With r2SCAN, we obtain for AlRu₂Sc (Fm-3m, #225) a unit cell volume (Z = 4) of 235.8 Å³.

Calculations on AgAuHf (P4/mmm, #123) with MACE-MPA-0 (machine-learned potential) yield a unit cell volume of 111.6 Å³, a number of atoms in the cell of 6 and a volume per atom of 18.61 Å³.

With PBEsol, we obtain for ZrS₂ (Pca2₁, #29) a unit cell volume (Z = 4) of 232.5 Å³.

Calculations on Ti5Mo3 (Pmm2) with HSE06 yield a unit cell volume of 130.4 Å³ and a number of formula units Z of 1.

Calculations on AlB₂N₃ (Cm, #8) with PET-MAD-S 1.6 (machine-learned potential) yield a unit cell volume (24 atoms) of 220.6 Å³ and a volume per atom of 9.191 Å³.

With MACE-MPA-0 (machine-learned potential), we obtain for AuAgTa₁₀ (C2/m, #12) a unit cell volume (24 atoms) of 434.6 Å³.

With MACE-MPA-0 (machine-learned potential), we obtain for Ni₄PdCoFe₂ (C2/m, #12) a unit cell volume (16 atoms) of 190.2 Å³.

Calculations on Ti₆BiS₁₃Cl (P1, #1) with HSE06+D3 yield a unit cell volume of 403.8 Å³ and a number of atoms in the cell of 21.

With r2SCAN, we obtain for Mo₅Si₂ (I4₁/amd, #141) a unit cell volume (28 atoms) of 421.4 Å³.

Calculations on CuLuCsSe₃ (Cmcm, #63) with r²SCAN+rVV10 yield a unit cell volume (Z = 4) of 661.7 Å³.

Calculations on VNb₃ (Fm-3m, #225) with r2SCAN yield a unit cell volume (16 atoms) of 269.9 Å³.

Calculations on GaTlSeTe (R3m, #160) with rVV10 yield a unit cell volume (hexagonal axes, 24 atoms) of 764.3 Å³.

Calculations on Ca₄SeTe₃ (P-4m2, #115) with PBE+D3 yield a unit cell volume of 291.1 Å³ and a number of formula units Z of 1.

Calculations on Rh₁₂Hf₃Sc (P4/mmm, #123) with r2SCAN yield a unit cell volume (16 atoms) of 239.4 Å³ and a volume per atom of 14.96 Å³.

Calculations on HfBa₄O₆ (R-3c, #167) with r2SCAN yield a unit cell volume (hexagonal axes) of 1207 Å³, a number of atoms in the cell of 66 and a volume per atom of 18.29 Å³.

With PBE+D3(BJ), we obtain for VBrCl (Cm, #8) a unit cell volume (Z = 2) of 133.5 Å³.